Computed values

r2SCAN run on NiBe₂B₂ (No. 139) finished: density = 4.21 g/cm³, cohesive energy = 4.64 eV/atom, states at Fermi level = 0.30 per eV per atom
PBE run on CeB₂S (No. 123) finished: density = 4.88 g/cm³, energy above competing phases = 180 meV/atom, cohesive energy = 5.95 eV/atom, states at Fermi level = 1.25 per eV per atom
revPBE run on ZrTiGe2Si2 (C2) finished: calculated band gap = 0.00 eV
GLLB-SC run on sodium hexafluoroantimonate (No. 225), pressure: 10 GPa finished: calculated smallest direct gap = 10.10 eV
PBEsol run on zinc-blende indium phosphide (No. 216), ε = +2.4% along [111], all other strain components zero finished: hole mass (harmonic mean over directions) = 0.086 m_e, energy relative to the unstrained cell = 5.525 meV/atom, uniaxial stress, positive in tension = 2.863 GPa; vs experiment: unstrained InP (F-43m): hole mass 0.4 m_e (averaged)
PBEsol on HSE06 bands with spin–orbit coupling run on ordered Sc₀.₂₅In₀.₅Ga₀.₂₅N (No. 166) finished: electron mobility at 300 K (mean over directions) = 511.6 cm²/(V s), electron mobility at 300 K (in the basal plane) = 501.4 cm²/(V s), electron mobility at 300 K (along c) = 532.0 cm²/(V s), hole mobility at 300 K (mean over directions) = 45.71 cm²/(V s), hole mobility at 300 K (in the basal plane) = 60.38 cm²/(V s), hole mobility at 300 K (along c) = 16.35 cm²/(V s)
r²SCAN+U run on layered LiVO2 (R-3m) finished: density = 4.17 g/cm³, energy above competing phases = -46 meV/atom; vs experiment: density 4.4 g/cm³
r2SCAN run on BaPb₄WO₈ (No. 216) finished: calculated band gap = 3.16 eV
r²SCAN+rVV10, averaged at 300 K run on spinel zinc aluminum selenide finished: mean hole mass = 0.55 mₑ
GW (G0W0 from PBE) run on ordered Mg₀.₅Hg₀.₅S (No. 115), ε = -3% along [001], all other strain components zero finished: calculated smallest direct gap = 2.069 eV
PBE run on L10 CoPt (No. 123), without spin polarization finished: density of states within about 0.4 eV of the Fermi level = 2.182 states/eV per atom
r²SCAN+rVV10 run on Zn₃PCl₃ (No. 6) finished: density = 3.37 g/cm³, energy above competing phases = 3 meV/atom, cohesive energy = 2.79 eV/atom
PBEsol run on GaBAs2 (R3m) finished: volume = 18.2 Å³/atom
PBEsol run on ScNb₃H₈ (No. 221) finished: phonon-limited resistivity at 300 K = 28.9 μΩ cm
r2SCAN run on CoCr₂Se₄ (No. 227) finished: splitting of the conduction edge between the spins = 0.60 eV
isotropic Eliashberg theory in PBEsol run on NaAgPb₅ (No. 123) finished: superconducting temperature by isotropic Eliashberg theory = 0.7 K